DFT results

DFT-PBEsol gives Mg3As2O8 in Cmce an electron band mass of 0.38 m_e.
r2SCAN+rVV10+SOC gives CdPb2SeTe2 in P3m1 (remark: doubtful) an electron band mass of 0.18 m_e.
LDA (VWN) predicts that LiICl2 in R-3m has an electron band mass of 1.83 m_e.
DFT-r2SCAN gives CaIrO3-type sodium magnesium fluoride an electron band mass of 0.55 m_e.
DFT-PBEsol gives Pb4Se2STe in Pm (remark: doubtful) an electron band mass of 0.47 m_e.
r2SCAN+rVV10 predicts that Bi2Se2S in R-3m has an electron band mass of 0.18 m_e.
HSE06+D3(BJ) predicts that Hf3S5Se in Cm (remark: doubtful) has an electron band mass of 0.56 m_e.
r2SCAN+U+rVV10 gives MnTl2BrCl3 in Immm an electron band mass of 0.64 m_e.
DFT-r2SCAN gives UCdLi2Se4 in P2/m an electron band mass of 4.60 m_e.
r2SCAN+rVV10 gives Fr2K2OI2 in I4/mmm an electron band mass of 0.33 m_e.
DFT-r2SCAN predicts that NaGaSbH in P3m1 has an electron band mass of 0.25 m_e.
r2SCAN+D4 gives Al3BNP3 in Cm an electron band mass of 0.24 m_e.
DFT (LDA) predicts that H6InGaN2F6 in Cm (biaxially strained by +1% in the (001) plane) has an electron band mass of 0.57 m_e.
DFT-r2SCAN predicts that Al2Mg3Se6 in R3 has an electron band mass of 0.26 m_e.
vdW-DF-cx gives cadmium cyanamide in R-3m an electron band mass of 0.68 m_e.
r2SCAN+rVV10 predicts that C3H10N2O2 in Pna21 has an electron band mass of 1.40 m_e.